Within DFT (r2SCAN), the (101) surface of ZnRh3W2 (space group P4/mmm) (WRh-terminated, with RhZn beneath) is found to have an outer atoms move out from slab middle (W) of -0.18 Å and an outer atoms move out from slab middle (Rh) of -0.09 Å. Within DFT (r2SCAN), the (110) surface of ZnAg4Ca5 (space group P4/mmm) (ZnAg4Ca5-terminated, with ZnAg4Ca5 beneath) is found to have an outer atoms move out from slab middle (Ag) of -0.31 Å, an outer atoms move out from slab middle (Zn) of -0.22 Å and an outer atoms move out from slab middle (Ca) of 0.10 Å.